* ordered PdSn0.5Ge0.5 in Pmn2_1: PET-OMat-S (machine-learned potential) cell volume (8 atoms) 145.7 Å³
* TlPaSe3 in P6_3mc: r2SCAN+rVV10 volume of the conventional unit cell (Z = 2) 326.7 Å³